Computed values

* La2PdGa4Al3 [No. 115]: r²SCAN nearest neighbours (Ga–Al) 2.52 Å, nearest neighbours (Pd–Ga) 2.58 Å, nearest neighbours (La–Al) 3.30 Å
* Pd3Cu2Au4 [No. 12]: r²SCAN nearest neighbours (Pd–Au) 2.74 Å, nearest neighbours (Cu–Au) 2.75 Å
* Y5Al2As [I4/mcm]: r²SCAN nearest neighbours (Y–Al) 3.00 Å, nearest neighbours (Y–As) 3.13 Å
* WAlGe [Fdd2]: r²SCAN nearest neighbours (Al–Ge) 2.59 Å, nearest neighbours (W–Al) 2.62 Å